formula & space group & system & lab value & theory & remark & net magnetization [μB per atom] \\
\hline
SrW4O12 & No. 229 & - & - & r2SCAN+U & - & 0.03 \\
CrMnZn2 & No. 6 & - & - & r2SCAN meta-GGA & - & 0.00 \\
RbSbBrF3 & No. 2 & - & - & r2SCAN+rVV10 & - & 0.00 \\
Li5CoN2Br & No. 123 & - & - & r2SCAN meta-GGA & - & 0.00 \\
Sc4S & R-3m & - & - & r2SCAN meta-GGA & - & 0.00 \\
Li2NiSiO4 & No. 31 & - & - & r2SCAN+U & - & 0.00 \\
Heusler Ru2VGa & - & - & - & r2SCAN meta-GGA & - & 0.00 \\
VNbO4 & No. 51 & - & - & HSE06 hybrid DFT & - & 0.33 \\
hexagonal ZnTe & No. 186 & - & - & r2SCAN meta-GGA & - & 0.00 \\
PtS & P42/mmc & - & - & r2SCAN meta-GGA & - & 0.00 \\
La11AgNb4O28 & No. 1 & - & - & r2SCAN meta-GGA & - & 0.00 \\
VFe & No. 11 & - & VFe (CuZn type, Pm-3m): saturation moment per atom 0.49 μB (0 K, ordered state) & r2SCAN+SOC & not the ground state; doubtful & 0.63 \\
Fe5In & No. 65 & - & - & HISS & doubtful: the run may have ended in a false, metastable or unconverged electronic or spin state & 2.52 \\
Sc4O4(OH)2Se & No. 166 & - & - & vdW-DF-cx & - & 0.00 \\
Sc3MgAl & No. 63 & - & - & r2SCAN meta-GGA & - & 0.19 \\
MgMn8Si10O30 & No. 1 & - & - & r2SCAN+U & - & 0.20 \\
wolframite-type NiMoO4 & No. 13 & at 5 GPa & - & mTASK & - & 0.33 \\
MnRu & Pm-3m & on the lattice of MnFe & - & PBEsol+SOC & - & 1.34 \\
PmMn2O6 & No. 162 & - & - & r2SCAN meta-GGA & 4f moments left out & 0.56 \\
Na2Se2O7 & P-1 & - & - & r2SCAN0 & - & 0.00 \\
Ba4Fe2S4I5 & No. 87 & - & - & r2SCAN meta-GGA & - & 0.00 \\
PtGe2 & No. 58 & - & - & r2SCAN meta-GGA & - & 0.00 \\
Ni2Ag3 & No. 166 & - & - & HSE12s & doubtful: the run may have ended in a false, metastable or unconverged electronic or spin state & 0.50 \\
BaGdCuO2(BO3) & No. 100 & - & - & r2SCAN meta-GGA & - & 0.00 \\
Zr2ZnC & No. 63 & - & - & r2SCAN meta-GGA & - & 0.00 \\
Ni8RuPt2 & No. 2 & - & - & r2SCAN meta-GGA & - & 0.79 \\
TiTe2O6 & C2 & - & - & HSE06 hybrid DFT & - & 0.00 \\
NbMn & Pm-3m & - & - & r2SCAN meta-GGA & - & 0.00 \\
Nd2O2(O2) & No. 12 & - & - & r2SCAN meta-GGA & 4f moments left out & 0.00 \\
Mg7Ni2Mn7O16 & No. 111 & - & - & r2SCAN+U & - & 0.03 \\
Ba2CoB2O6 & No. 166 & biaxially strained by +3.6% in the (0001) plane & - & optB88-vdW & - & 0.27 \\
V9Te8 & No. 1 & - & - & r2SCAN meta-GGA & - & 0.00 \\